First-principles data

InCdMg (space group No. 99) was studied in DFT-r2SCAN, where its unit-cell volume (6 atoms) equals 136.3 Å³.
Li3PdSi (space group R3m) was studied in DFT-PBEsol, where its unit-cell volume (hexagonal axes) equals 204.8 Å³ and its number of atoms in the cell equals 15.
Within DFT-PBEsol, PbAgCsF6 (space group No. 149) is found to have a unit-cell volume (Z = 1) of 200.4 Å³.
Within DFT-r2SCAN, In4Y6CdMg (space group No. 123) is found to have a unit-cell volume of 318.0 Å³ and a number of formula units Z of 1.
InRh2U2 (space group No. 127) was studied in DFT-r2SCAN, where its unit-cell volume equals 210.7 Å³ and its number of atoms in the cell equals 10.
MgHgSi2O6 (space group R3) was studied in MACE-MPA-0 (machine-learned potential), where its unit-cell volume (hexagonal axes) equals 305.8 Å³ and its number of formula units Z equals 3.
Within DFT-PBEsol, Pt3CoSr2Si4 (space group No. 115) is found to have a unit-cell volume of 174.6 Å³ and a number of atoms in the cell of 10.
NaAs3O4Cl2 (space group P1) was studied in r2SCAN+rVV10, where its unit-cell volume (Z = 1) equals 166.5 Å³.